Calculated properties

According to HSE06 hybrid DFT, rubidium lanthanum cerium oxide (Rb3La2CeO6) in C2/m has a calculated electronic band gap of 2.4 eV.